Calculated properties

With PET-OMAD-S (machine-learned potential), we obtain for ordered Cs₀.₇₅K₀.₂₅H [Pm3̄m, #221] (remark: doubtful: the cell and its end members may not have kept one structure) a ΔE_mix vs. Fm3̄m KH and Fm3̄m CsH of 20.68 meV/atom.